First-principles data

Compound	Space group	Method	Remark	Result
HfFe5P3	P21/m	DFT-r2SCAN	-	net moment 4.89 μB/formula unit
Hg3FeO3F3	#1	DFT-r2SCAN	-	total spin moment 0.00 μB/formula unit
Rb2MgNiBr6	#123	r2SCAN+rVV10	-	net moment 0.00 μB per formula unit
Cu2SbS4	#164	DFT-PBEsol	-	magnetic moment 0.00 μB per formula unit
Cu2CoGeSe4	I-4	DFT-r2SCAN	-	net magnetic moment per formula unit 0.00 μB
ZrMo2N4	P-31m	DFT-r2SCAN	-	total magnetic moment 0.00 μB/formula unit
ScRhIr2Au2	#12	DFT-r2SCAN	-	total spin moment 0.00 μB/formula unit
Fe6NO	#148	DFT-HSE06	another spin order may be lower	net moment 19.46 μB/formula unit
Magnéli phase Ti9O17	-	r2SCAN+U	-	net moment 0.00 μB per formula unit
AlSi4C4N	Pmc21	r2SCAN+rVV10	-	net magnetic moment per formula unit 0.00 μB
La3S4	#220	rVV10	-	total magnetic moment per formula unit 0.00 μB
Zr2AsF2	#164	r2SCAN+rVV10	-	magnetic moment 0.00 μB per formula unit
Lu7Te	#63	r2SCAN+rVV10	-	total magnetic moment 0.00 μB per formula unit
Y2Ni2O7	#227	r2SCAN+U	-	magnetic moment 0.00 μB/formula unit
LiNO3	R-3c	DFT-r2SCAN	-	total spin moment 0.00 μB per formula unit
TlGeSe3	#9	r2SCAN+rVV10	-	magnetic moment per formula unit 0.00 μB
CaFe5O7	#63	r2SCAN+U	-	magnetic moment per formula unit 0.00 μB
CdGaAsS	#160	DFT-r2SCAN	-	magnetic moment 0.00 μB/formula unit
Hf2Hg2N	#164	DFT-r2SCAN	-	total magnetic moment 0.00 μB/formula unit
VMn5Al4	#123	DFT-r2SCAN	-	magnetic moment per formula unit 14.23 μB
CaNdIn2As3	P3m1	DFT-r2SCAN	4f moments left out	total magnetic moment per formula unit 0.00 μB
Cr2SiOSe4	#12	r2SCAN+rVV10	the magnetic order is undecided	net magnetic moment 6.0 μB/formula unit
NbV3O10	#115	r2SCAN+rVV10	-	net moment 0.00 μB per formula unit
W12Po2Se11S11	#143	r2SCAN+D4	-	net magnetic moment per formula unit 0.00 μB
ZrVAs2	#186	DFT-PBEsol	not the ground state	net magnetic moment per formula unit 0.87 μB
tetragonal lithium manganese oxide	-	DFT-r2SCAN	-	net moment 0.00 μB/formula unit
Ti6TaFe5	#71	DFT-r2SCAN	-	total spin moment 3.94 μB per formula unit
MgPb3	#187	DFT-r2SCAN	-	net moment 0.00 μB per formula unit
Sr2CoTaO6	#190	DFT-r2SCAN	-	total magnetic moment 0.00 μB/formula unit
Hf2Ti2Mn3Ir	#47	DFT-r2SCAN	doubtful; another spin order may be lower	magnetic moment 1.53 μB/formula unit
MnS2	Pa-3	DFT-PBE	-	magnetic moment 1.00 μB per formula unit
BiPuTe	#139	r2SCAN+rVV10	-	net moment per formula unit 0.00 μB